Simulation summary

We ran AM05 on trigonal TiTaN2 in P-3m1 and found that its volume of the unit cell (4 atoms) is 40.44 Å³ and its volume per atom is 10.11 Å³. When rhombohedral LiIrF6 in R-3 is calculated with PBEsol (remark: doubtful), the volume of the unit cell (hexagonal axes, 24 atoms) is 303.1 Å³ and the volume per atom is 12.63 Å³. We ran PBEsol on hexagonal SrAuSb in P-6m2 and found that its volume of the unit cell (Z = 3) is 246.3 Å³. We ran r2SCAN on Nb6MoW3 in Amm2 and found that its volume of the unit cell (20 atoms) is 340.4 Å³. We ran rVV10 on trigonal PdZrMoSe6 in P3m1 and found that its volume of the unit cell (9 atoms) is 207.2 Å³. When hexagonal Zr6CuBi2 in P-62m is calculated with PBEsol, the volume of the unit cell is 195.8 Å³ and the number of formula units Z is 1. When BaWAs3 in C2/m is calculated with PBEsol, the volume of the unit cell (Z = 4) is 560.9 Å³. When rhombohedral Ba3W2O9 in R-3m is calculated with HSE06, the volume of the unit cell (hexagonal axes) is 595.8 Å³ and the number of atoms in the cell is 42.